{"compound": "zincblende boron nitride", "system": "boron vacancy adjacent to interstitial hydrogen", "method": "r²SCAN", "pair binding energy (positive means attraction) for (V_{B}-Hᵢ)⁺¹ formed from V_{B}⁰ + Hᵢ⁺¹ [eV]": 3.61, "pair binding energy (positive means attraction) for (V_{B}-Hᵢ)⁰ formed from V_{B}⁻¹ + Hᵢ⁺¹ [eV]": 5.42, "pair binding energy (positive means attraction) for (V_{B}-Hᵢ)⁻¹ formed from V_{B}⁻² + Hᵢ⁺¹ [eV]": 6.35}
{"compound": "theta-Al2O3", "space_group": "C2/m", "system": "N on O's site next to a vacancy of O", "method": "HSE", "remark": "a lower state of N_O–v_O(+2) may be missing", "pair binding energy (positive means attraction) for (N_{O}-V_{O})⁺² formed from N_{O}⁰ + V_{O}⁺² [eV]": 0.13}
{"compound": "germanium", "system": "substitutional antimony adjacent to substitutional antimony", "method": "r²SCAN", "pair binding energy (positive means attraction) for (Sb_{Ge}-Sb_{Ge})⁺² formed from Sb_{Ge}⁺¹ + Sb_{Ge}⁺¹ [eV]": -0.41}
{"compound": "m-hafnia", "system": "nitrogen-for-oxygen substitution adjacent to a silicon-for-hafnium substitution", "method": "HSE", "remark": "some electrons of N_O–Si_Hf(-3) may be the host's own; some electrons of Si_Hf(-2) may be the host's own", "pair binding energy (positive means attraction) for (N_{O}-Si_{Hf})⁻³ formed from N_{O}⁻¹ + Si_{Hf}⁻² [eV]": -0.71}
{"compound": "rutile germania", "space_group": "P4₂/mnm", "system": "antimony-for-germanium substitution adjacent to a germanium vacancy", "method": "HSE", "remark": "the host may rearrange around Sb_Ge–v_Ge(+3); a lower state of Sb_Ge–v_Ge(+3) may be missing; v_Ge(0) can rearrange into a lower defect; the host may rearrange around v_Ge(0); v_Ge can rearrange into a lower defect", "pair binding energy (positive means attraction) for E_F at the VBM [eV]": 1.53}
{"compound": "α-quartz silicon dioxide", "system": "gallium-for-silicon substitution adjacent to interstitial copper", "method": "r²SCAN", "pair binding energy (positive means attraction) for (Ga_{Si}-Cuᵢ)⁺¹ formed from Ga_{Si}⁰ + Cuᵢ⁺¹ [eV]": 2.53, "pair binding energy (positive means attraction) for (Ga_{Si}-Cuᵢ)⁰ formed from Ga_{Si}⁻¹ + Cuᵢ⁺¹ [eV]": 1.43}
{"compound": "zincblende SiGe", "system": "antimony-for-silicon substitution adjacent to interstitial hydrogen, ordered alloy phase", "method": "HSE", "remark": "Sb_Si–H_i can rearrange into a lower defect", "pair binding energy (positive means attraction) for E_F at the VBM [eV]": -0.41}
{"compound": "β-gallium(III) oxide", "space_group": "C2/m", "system": "carbon-for-oxygen substitution adjacent to a titanium-for-gallium substitution", "method": "HSE", "remark": "the host may rearrange around C_O–Ti_Ga(+5); C_O–Ti_Ga(+5) may not be converged", "pair binding energy (positive means attraction) for (C_{O}-Ti_{Ga})⁺⁵ formed from C_{O}⁺⁴ + Ti_{Ga}⁺¹ [eV]": -1.74}
{"compound": "zinc(II) oxide", "system": "nitrogen-for-oxygen substitution adjacent to an oxygen vacancy", "method": "HSE", "pair binding energy (positive means attraction) for (N_{O}-V_{O})⁺² formed from N_{O}⁰ + V_{O}⁺² [eV]": 0.24, "pair binding energy (positive means attraction) for (N_{O}-V_{O})⁺¹ formed from N_{O}⁻¹ + V_{O}⁺² [eV]": 1.09, "pair binding energy (positive means attraction) for (N_{O}-V_{O})⁻¹ formed from N_{O}⁻¹ + V_{O}⁰ [eV]": 0.10}
{"compound": "4H-silicon carbide", "system": "chlorine-for-carbon substitution adjacent to interstitial hydrogen", "method": "HSE", "remark": "Cl_C–H_i(+4) may not be converged", "pair binding energy (positive means attraction) for (Cl_{C}-Hᵢ)⁺⁴ formed from Cl_{C}⁺³ + Hᵢ⁺¹ [eV]": -0.91}
{"compound": "β-silicon nitride", "system": "oxygen-for-nitrogen substitution adjacent to interstitial oxygen", "method": "PBE0", "remark": "the host may rearrange around O_N(-1); the host may rearrange around O_i(-2)", "pair binding energy (positive means attraction) for (O_{N}-Oᵢ)⁻³ formed from O_{N}⁻¹ + Oᵢ⁻² [eV]": 0.15}
{"compound": "HfZrO4", "space_group": "Pc", "system": "Si on Hf's site next to a vacancy of Zr, an ordered alloy", "method": "r²SCAN", "remark": "Si_Hf–v_Zr(-4) may not be converged; Si_Hf–v_Zr can rearrange into a lower defect; v_Zr can rearrange into a lower defect", "pair binding energy (positive means attraction) for (Si_{Hf}-V_{Zr})⁻⁴ formed from Si_{Hf}⁰ + V_{Zr}⁻⁴ [eV]": 1.70}